{"compound": "orthorhombic TiNb intermetallic", "space_group": "#65", "method": "WC", "conventional cell volume [Å³]": 67.77, "number of atoms in the cell": 4}
{"compound": "cubic BaNbO3", "method": "SCAN+rVV10", "conventional cell volume [Å³]": 68.29, "number of atoms in the cell": 5, "volume per atom [Å³]": 13.66}
{"compound": "OsNbO4", "space_group": "Pca21", "method": "r²SCAN", "conventional cell volume (24 atoms) [Å³]": 267.1}
{"compound": "monoclinic magnesium zinc beryllium oxide MgZnBeO3", "space_group": "#9", "method": "r²SCAN", "conventional cell volume (Z = 8) [Å³]": 468.0}